Simulation summary

At the r²SCAN level, V2Ni9Zn (#123) shows a permittivity at 633 nm (ε1) of -11 and a permittivity at 633 nm (ε2) of 44.